r2SCAN gives CoRuZnSn (space group F-43m) a permittivity at 633 nm (ε1) of -4.6 and a permittivity at 633 nm (ε2) of 17.

r2SCAN gives orthorhombic Y3Rh2Ge2 (space group No. 57) a states at the Fermi level of 0.58 per eV per atom.

r2SCAN+rVV10 predicts that Ba2Cu2ThSe5 (space group C2/m) has a rms displacement along one axis at 0 K (Ba) of 0.041 Å, a rms displacement along one axis at 0 K (Cu) of 0.052 Å, a rms displacement along one axis at 0 K (Th) of 0.031 Å and a rms displacement along one axis at 0 K (Se) of 0.043 Å.

r2SCAN+rVV10 gives triclinic C11H10O2 (space group No. 2) a formation energy of -0.2 eV/atom.

r2SCAN predicts that the (10-13) surface of YbCu2Al (space group P63/mmc) has a work function of 3.6 eV.

r2SCAN predicts that monoclinic CaYSc2S4 (space group No. 10) has a permittivity at 633 nm (ε1) of -3.6 and a permittivity at 633 nm (ε2) of 2.0.

r2SCAN predicts that triclinic potassium orthogermanate (space group No. 2) has an elastic constant (C45) of -3.5 GPa, an elastic constant (C46) of -0.8 GPa and an elastic constant (C56) of -0.1 GPa.

HSE06 + spin-orbit coupling gives negative charge carriers (e⁻) in trigonal BaSr2Te3 (space group No. 164) a Seebeck coefficient at 600 K (doping 1e+18 per cm³) of -571 μV/K, a Seebeck coefficient at 600 K (doping 1e+19 per cm³) of -374 μV/K, a Seebeck coefficient at 600 K (doping 1e+20 per cm³) of -186 μV/K and a Seebeck coefficient at 600 K (doping 1e+21 per cm³) of -53 μV/K.

strained cells' stresses (r2SCAN) gives sulvanite Cu3NbTe4 (space group No. 215) (temperature: 600, bands: hse06, carriers: electrons, doping: 19) a longitudinal modulus, as AMSET was given it of 65 GPa.

r2SCAN with HSE06's shift predicts that Al0.57B0.29Si0.14OxNy glass (N/(N+O) = 0.36) (remark: a learned potential made the glass) has a theoretical Tauc gap of 5.202 eV and a refractive index at 633 nm of 1.753.

r2SCAN predicts that tetragonal HfV2Pd9 (space group No. 123) has a net magnetic moment of 0.0 μB/atom.

r2SCAN+rVV10 predicts that trigonal Cs3Tl2NpBr9 (space group No. 164) has an energy above hull of 87 meV/atom, a cohesive energy of 3.29 eV/atom, a density of 4.54 g/cm³ and a formation energy with spin-orbit coupling of -1.583 eV/atom.

r2SCAN predicts that rhombohedral Ce2Co15Ga2 (space group No. 166) has a mean Bader charge (Ce) of 1.41 e, a mean Bader charge (Co) of -0.21 e and a mean Bader charge (Ga) of 0.14 e.

r2SCAN+U+rVV10 gives monoclinic Li3Tl3CrBr8 (space group No. 12) a nearest neighbours (Cr–Br) of 2.59 Å, a nearest neighbours (Li–Br) of 2.72 Å and a nearest neighbours (Tl–Br) of 3.25 Å.

r2SCAN gives hexagonal TiRhAl (space group No. 189) a colour CIELAB (L*) of 80, a colour CIELAB (a*) of -6, a colour CIELAB (b*) of 5 and a colour CIELAB (C*) of 8.

HSE06 gives a defect pair of sulfur incorporated on the oxygen sublattice and calcium incorporated on the hafnium sublattice (S_O–Ca_Hf) in monoclinic hafnium oxide (space group No. 14) (remark: the host may rearrange around Ca_Hf(0)) a binding energy (positive if they attract) (between neutral defects) of 3.37 eV.

optB88-vdW gives tetragonal CaTiAu2Ge (space group No. 119) a volume of 21 Å³/atom.

r2SCAN+U predicts that BaCo3(CO3)4 (space group R3) has a quadrupole coupling size (Co) of 95.0 MHz and a highest NQR line (Co) of 20.3 MHz.

r2SCAN predicts that orthorhombic ScRhAl (space group No. 74) has an elastic constant (C44) of 60.7 GPa, an elastic constant (C55) of 76.3 GPa and an elastic constant (C66) of 55.8 GPa.

r2SCAN+D3 predicts that Se12.8Si20Te67.2 glass (remark: a learned potential made the glass) has a formation energy of -0.012 eV/atom.

r2SCAN gives monoclinic Mg2AgZn6 (space group No. 12) a colour CIELAB (L*) of 88, a colour CIELAB (a*) of 0.00, a colour CIELAB (b*) of -5 and a colour CIELAB (C*) of 5.

HSE06 predicts that Li2CdUCl8 (space group P2/m) has a sizes of the largest moments within atomic spheres (U) of 1.86 μB.

r2SCAN predicts that a neutral palladium vacancy (V_Pd) in orthorhombic palladium silicide (space group No. 62) (Wyckoff position 4c at (0.14, 0.25, 0.57), Pd-rich limit) has a formation energy of 1.7 eV.

HSE06 predicts that monoclinic ordered Mg0.5Cd0.5S (space group No. 12) has a theoretical least direct gap of 2.25 eV and a theoretical band gap with spin-orbit coupling of 1.98 eV.

PET-OMAD-S+D3(BJ) (machine-learned potential) gives C10H4N2S2 (space group P-1) (at 2 GPa) (remark: without LO-TO splitting) a highest zone-center phonon frequency of 3125 cm-1.

r2SCAN predicts that hexagonal Gd3MnAlS7 (space group No. 173) has an electron mass (along c) of 2.1 m_e.

r2SCAN+rVV10 and r2SCAN gives La4N2SeS2 (space group C2/m) a strongest infrared line of 442 cm-1, a strongest infrared line's intensity of 2511 km/mol, a total infrared intensity of 9337 km/mol and a highest polar longitudinal frequency of 593 cm-1.

rev-vdW-DF2 gives a freestanding sheet of TlI-type thallium bromide (thickness 1 layer) a cleavage energy of 0.3 J/m2.

N12-SX predicts that the (010) face of orthorhombic calcium peroxide (space group No. 33) (3.6 Å thick) has a theoretical band gap of 4.8 eV.

r2SCAN gives YPd7Au4 (space group P-1) a theoretical band gap with spin-orbit coupling of 0.00 eV.

r2SCAN gives cubic V6FePd (space group No. 200) a mean Bader charge (V) of 0.54 e, a mean Bader charge (Fe) of -1.35 e and a mean Bader charge (Pd) of -1.89 e.

r2SCAN predicts that nickeline (nickel arsenide) has a unscreened plasma energy of free electrons of 6.65 eV, a least unscreened plasma energy over polarisations of 6.53 eV, a plasmonic quality −ε1/ε2 at 633 nm of 0.69, a sunlight absorbed by an opaque piece of 33 % and a daylight through a 10 nm film of 32 %.